First-principles data

Calculations on rhombohedral UCaO4 with r²SCAN yield a cell volume (hexagonal axes, 18 atoms) of 229.0 Å³ and a volume per atom of 12.72 Å³.